Simulation summary

| Compound | Space group | System | Theory | Lattice thermal conductivity without isotope scattering [W/m-K] | C$_V$ [MJ/(m³ K)] | Heat-capacity-weighted anharmonic phonon linewidth as a percentage of frequency | Third-order force as a percentage of the second-order force for classical thermal displacements |
|---|---|---|---|---|---|---|---|
| La$_3$Ga$_5$O$_{12}$ (lanthanum gallium garnet) | Ia$\bar{3}$d | T = 300 K | DFT-r2SCAN | 7.0 | 2.57 | 1.9 | 16 |